Calculated properties

Formula	Symmetry	Case	Theory	Remark	Result
Ti2Mn2CoS8	C2/m, No. 12	-	r²SCAN	-	total magnetic moment per atom 0.69 μB/atom
PbSe2	I4/mcm, No. 140	hole carriers	r²SCAN+SOC	The undoped crystal's own electrons and holes change the coefficient by 10 μV/K or more up to 10²⁰ per cm³ at 300 K, up to 10²⁰ at 600 K and up to 10²⁰ at 900 K, and the second set's often at heavier doping and lower temperature too. Those values, of which some even have their sign reversed, hang on the overlap, and on giving electrons and holes the same relaxation time. r2SCAN can close a real gap. HSE06 gives these bands no gap	Seebeck coefficient (1e+18 cm⁻³ doping, 300 K) -26 uV/K; Seebeck coefficient (1e+19 cm⁻³ doping, 300 K) -17 uV/K; Seebeck coefficient (1e+20 cm⁻³ doping, 300 K) 65 uV/K; Seebeck coefficient (1e+21 cm⁻³ doping, 300 K) 26 uV/K
GaLaSe2	Cm, No. 8	-	r²SCAN+rVV10	-	u_rms(La) along a at 298 K 0.078 angstrom; r.m.s. amplitude of vibration of lanthanum parallel to the b axis at 298 K 0.079 angstrom; r.m.s. amplitude of thermal vibration of La along the c-axis at T = 298 K 0.086 angstrom; u_rms(Ga) along a at 298 K 0.140 angstrom; r.m.s. amplitude of vibration of gallium parallel to the b axis at 298 K 0.106 angstrom; r.m.s. amplitude of thermal vibration of Ga along the c-axis at T = 298 K 0.093 angstrom
AgPt6Mn	P4/mmm, No. 123	-	r²SCAN	-	total magnetic moment per atom 0.00 μB/atom
Li2HgGeS2Se2	Fmm2	-1% biaxial strain in the (001) plane	GW (G0W0 from HSE06)	-	computed band-gap energy 2.77 eV
PdAgTl	P63/mmc	-	r²SCAN+rVV10	-	heat of formation -0.10 eV/atom
Pd2Rh2Ni5	P-1, No. 2	-	r²SCAN	-	product of resistivity and electron mean free path along the least favourable axis 9.49 ×10⁻¹⁶ Ω m²; charge-current spin polarization P_j 37 %
NdBa2SbO6	R-3, No. 148	-	r²SCAN	-	hole Fröhlich coupling constant 6.91; mean LO phonon frequency ω_LO 53 meV
SnFeMgLaO6	Pc, No. 7	-	r²SCAN+U	-	paramagnetic Curie–Weiss temperature -86 K
Ga4NiKAs2	R-3m, No. 166	-	PBEsol	-	atomic volume 20.2 Å3/atom
Au2PtMgO4	P2/m, No. 10	-	r²SCAN	-	electron band mass 0.76 m₀
AmFeBaNaO6	F-43m, No. 216	-	r²SCAN+U	-	μ_0M_s 0.69 T